Computed values

tetragonal Ag1 Cu6 Pd1 (P4/mmm, #123) by r²SCAN => bare plasma frequency ω_pl 6.41 eV, v_F,rms 8.93 ×10⁵ m/s, ρλ 11.3 ×10⁻¹⁶ Ω m², lowest free-carrier plasma energy 6.41 eV, largest intraband plasma frequency 6.42 eV, figure of merit ρλ along the optimal transport axis 11.3 ×10⁻¹⁶ Ω m²
orthorhombic Rh1 Se2 (Pnnm, #58) by r²SCAN => bare plasma frequency ω_pl 4.16 eV, v_F,rms 4.00 ×10⁵ m/s, ρλ 12.2 ×10⁻¹⁶ Ω m², lowest free-carrier plasma energy 3.85 eV, largest intraband plasma frequency 4.35 eV, figure of merit ρλ along the optimal transport axis 11.5 ×10⁻¹⁶ Ω m²